Simulation summary

In₄AsP₃ (Amm2) by B3LYP -> volume 27.5 Å³ per atom
GeNbO4 (P-1) by r2SCAN meta-GGA -> net magnetic moment 0.00 μB per atom
ScTa₂C₃ (Immm) by r2SCAN meta-GGA -> elastic constant (C44) 200 GPa, elastic constant (C55) 238 GPa, elastic constant (C66) 204 GPa
Sr₂TaN₃ (Cmc2₁), hydrogen interstitial, defect formation energy minimized over growth conditions by r2SCAN with HSE06 band edges -> formation energy with Fermi level in mid gap 0.67 eV
BaSn₂Bi (Cm) by r2SCAN+rVV10, for the best-conducting or the mean polarisation -> energy of the lowest plasmon for the best-conducting or the mean polarisation 11.30 eV
Ta₂GeSi₃ (Cm) by DFT-LDA -> density of states within about 0.2 eV of the Fermi level 0.280 states/eV per atom
CsRbHfSe₃ (C2/c) by r2SCAN+rVV10 -> electrons per atom (filled shells, Cs 5p) 6.0, band centre from the valence band top (filled shells, Cs 5p) -8.33 eV, electrons per atom (filled shells, Rb 4p) 6.0, band centre from the valence band top (filled shells, Rb 4p) -10.65 eV, electrons per atom (filled shells, Hf 5d) 2.7, electrons per atom (filled shells, Se 4p) 4.9
Mg₄MnN₄ (P-1) by r2SCAN meta-GGA -> net magnetic moment 0.00 μB per atom
Sr₅Ni₂Sb (I4/mcm) by r2SCAN meta-GGA -> electrons per atom (filled shells, Ni 3d) 9.1, band centre from the Fermi level (filled shells, Ni 3d) -1.29 eV, electrons per atom (filled shells, Sb 5s) 1.8, band centre from the Fermi level (filled shells, Sb 5s) -9.28 eV, electrons per atom (filled shells, Sb 5p) 4.9, band centre from the Fermi level (filled shells, Sb 5p) -2.50 eV
MgZnSnF₆ (P312), holes by HSE06 + spin-orbit coupling -> Seebeck coefficient at 900 K (doping 1e+18 per cm³) 737 μV/K, Seebeck coefficient at 900 K (doping 1e+19 per cm³) 539 μV/K, Seebeck coefficient at 900 K (doping 1e+20 per cm³) 343 μV/K, Seebeck coefficient at 900 K (doping 1e+21 per cm³) 165 μV/K
BaSrYWO₆ (P-1) by r2SCAN+U -> electron density of states mass 1.8 m_e, effective density of conduction states at 300 K 6.2e+19 per cm³, distance to the next conduction band of its spin 0.00 eV, hole mass 9.0 m_e, hole density of states mass 12 m_e, effective density of valence states at 300 K 1.1e+21 per cm³
HfCuAuZn (F-43m) by r2SCAN meta-GGA -> elastic constant (C11) 161 GPa, elastic constant (C12) 144 GPa, elastic constant (C44) 53.7 GPa
SrPt₅ (P6/mmm), neutral vacant platinum site (6-fold site), 36 atoms per supercell by r2SCAN meta-GGA -> mean outward shift of the defect site's first shell of neighbours -0.030 Å, largest shift of a host atom 0.122 Å
LiFe₆Ge₄ (R-3m) by r2SCAN meta-GGA -> nearest neighbours (Fe–Fe) 2.47 Å, nearest neighbours (Fe–Ge) 2.50 Å, nearest neighbours (Li–Ge) 2.50 Å
Rb2TlAs (P21/m) by r2SCAN+rVV10 -> volume 38.6 Å³ per atom
L10 VPt by HSE06 hybrid DFT (remark: doubtful: it includes the strain energy of another functional's geometry) -> formation energy -0.67 eV per atom